Simulation summary

crystal & space group & case & method & remark & result & measured \\
\hline
Pt$_{2}$Ni$_{3}$La & P6/mmm & - & r2SCAN with spin–orbit coupling & - & spin magnetisation 0.23 T & - \\
IrY$_{6}$I$_{10}$ & P-1 & - & r2SCAN+rVV10 & - & electron effective mass for density of states calculations 5.5 m₀; effective DOS N$_{c}$ (T = 300 K) 3.2e+20 cm⁻³; energy offset of the next same-spin conduction band 0.61 eV; separation between E$_{c}$↑ and E$_{c}$↓ 0.64 eV; effective mass of holes 1.8 m₀; density of states effective mass of holes 2.5 m₀ & - \\
CuRh$_{4}$ & I4/m & - & WC & - & calculated bandgap energy 0.00 eV & - \\
HgCd3Cl8 & R-3m & Mn on Cd's site, in equilibrium with the phases into which the crystal would decompose & r2SCAN+rVV10 with HSE06 band edges & - & E$_{f}$(q = +2, E$_{F}$ = E$_{VBM}$) -1.64 eV; E$_{f}$(q = -2, E$_{F}$ = E$_{VBM}$) 7.04 eV; E$_{f}$(q = -3, E$_{F}$ = E$_{VBM}$) 11.67 eV & - \\
Ir$_{2}$Ca & P6$_{3}$/mmc & - & r2SCAN & - & enthalpy of formation -0.55 eV per atom & - \\
ZnCu$_{3}$Sr & Imma & - & r2SCAN & - & electronic density of states at the Fermi level N(E$_{F}$) 0.45 per eV per atom & - \\
KNb$_{3}$O$_{12}$Se$_{2}$ & Pbcm & - & r2SCAN shifted to the HSE06 gap & - & static refractive index n(0) 2.04; electronic contribution to the dielectric constant 4.18; refractive index n (λ = 589 nm) 2.11; double refraction at long wavelengths 0.099; birefringence Δn at 589 nm 0.112; Abbe number 24 & - \\
Sr2ZnS3 & Pnma & holes & HSE06 with spin–orbit coupling & - & thermoelectric power (TEP) at 900 K with doping of 1e+18 per cubic centimetre 720 uV/K; thermoelectric power (TEP) at 900 K with doping of 1e+19 per cubic centimetre 522 uV/K; thermoelectric power (TEP) at 900 K with doping of 1e+20 per cubic centimetre 326 uV/K; thermoelectric power (TEP) at 900 K with doping of 1e+21 per cubic centimetre 145 uV/K & - \\
molybdic anhydride & Pnna & - & HSEsol & - & calculated bandgap energy 2.99 eV & MoO3 (Pnma): optical gap 3.05 eV (direct edge, optical spectra) \\
Sn$_{2}$UNa$_{2}$S$_{6}$ & C2/m & - & r2SCAN+rVV10 & - & energy above the hull (EAH) 90 meV/atom; cohesive energy (E$_{coh}$) 4.13 eV per atom; density ρ 4.37 g cm⁻³; formation enthalpy with spin-orbit coupling -1.083 eV per atom & - \\
InCuPt & P4/nmm & - & r2SCAN & - & Pt 5d partial density of states at the Fermi level per eV per Pt atom 0.27; Cu 3d partial density of states at the Fermi level per eV per Cu atom 0.13; In 5s partial density of states at the Fermi level per eV per In atom 0.16; In 5p partial density of states at the Fermi level per eV per In atom 0.32 & - \\
MgHo$_{2}$Ge$_{2}$ & P4/mbm & - & r2SCAN & - & Ho 5d partial density of states at the Fermi level per eV per Ho atom 0.43; Ge 4s partial density of states at the Fermi level per eV per Ge atom 0.003; Ge 4p partial density of states at the Fermi level per eV per Ge atom 0.13 & - \\
Ti$_{5}$Ga$_{4}$O$_{16}$ & C2/m & - & r2SCAN & - & cell volume per atom 10.8 Å³ per atom & - \\
Ti$_{3}$ZrO$_{8}$ & P-4m2 & no spin & r2SCAN & - & density ρ 4.14 g cm⁻³; cohesive energy (E$_{coh}$) 6.94 eV per atom & - \\
InAsS$_{3}$ & Cmc2$_{1}$ & indium-site vacancy (VIn), in the growth that favours it most & r2SCAN+rVV10 with HSE06 band edges & further charges may be stable & E$_{f}$(q = +2, E$_{F}$ = E$_{VBM}$) -0.06 eV; E$_{f}$(q = +1, E$_{F}$ = E$_{VBM}$) 0.44 eV; E$_{f}$(q = 0, E$_{F}$ = E$_{VBM}$) 1.44 eV; E$_{f}$(q = -1, E$_{F}$ = E$_{VBM}$) 1.77 eV; E$_{f}$(q = -3, E$_{F}$ = E$_{VBM}$) 2.28 eV & - \\
Mn$_{2}$Ge & I4/mmm & - & r2SCAN & - & electric field gradient V$_{zz}$ at Ge -3.55 ×10²¹ V/m²; EFG asymmetry parameter η at the Ge site 0.00; Ge quadrupolar coupling magnitude 16.8 MHz; highest NQR transition frequency for Ge 2.80 MHz & - \\
Cu$_{4}$NiCa & P-6m2 & neutral native calcium interstitial (Ca$_\text{i}$), 36-atom cell & r2SCAN & - & largest atomic shift in the host crystal 1.238 Å & - \\
K8I4BrCl3 & R-3m & - & r2SCAN+rVV10 & - & energy above the hull (EAH) 16 meV/atom; cohesive energy (E$_{coh}$) 3.10 eV per atom; density ρ 2.83 g cm⁻³; formation enthalpy with spin-orbit coupling -1.928 eV per atom & - \\
RhCa$_{2}$BaO$_{5}$ & Immm & - & r2SCAN & - & conduction-band effective mass along a 1.4 m₀; electron effective mass along [010] 5.7 m₀; electron effective mass m$_{e}$* along the c direction 40 m₀ & - \\
In$_{5}$ZrSc$_{6}$ & Immm & - & r2SCAN & - & density ρ 5.71 g cm⁻³ & - \\
gadolinium scandium oxide & P6$_{3}$/mmc & - & r2SCAN & - & pressure coefficient of the band gap dE_g/dP 1.6 meV/GPa; calculated volumetric deformation potential of the energy gap -0.26 eV; calculated derivative of the smallest direct gap with respect to ln V -0.26 eV; normalized volume derivative of the magnetic moment, (V/M)(dM/dV) 0.02; bulk modulus B 161 GPa & - \\
Ba7Ru4O15Br2 & R-3m & - & r2SCAN & - & ω$_{p}$ 1.18 eV; rms band velocity at the Fermi level 3.55 ×10⁵ m/s; figure of merit ρ$_{0λ}$ 126 ×10⁻¹⁶ Ω m²; lowest plasma frequency ω$_{p}$ 0.00 eV; largest principal plasma frequency 1.44 eV; product of bulk resistivity and mean free path (ρ$_{0λ}$) along the optimal axis 84.3 ×10⁻¹⁶ Ω m² & - \\
Sc2AuSn & I4/mmm & - & r2SCAN & - & ε$_{2}$^inter(3 eV) 13; ε$_{2}$^inter(5 eV) 11 & - \\
FeMn$_{3}$Zr$_{2}$ & C2 & - & r2SCAN & - & shortest Mn–Mn distance 2.50 Å; nearest-neighbour Mn–Fe distance 2.53 Å; nearest-neighbour Zr–Fe distance 2.87 Å & - \\